Formula; Symmetry; Theory; Mean Bader charge on vanadium atoms [e]; Mean Bader charge on aluminum atoms [e]; Mean Bader charge on tin atoms [e]; Mean Bader charge on carbon atoms [e]
V₄AlSnC₂; P-6m2, #187; DFT-r2SCAN; 1.13; -0.30; -0.61; -1.81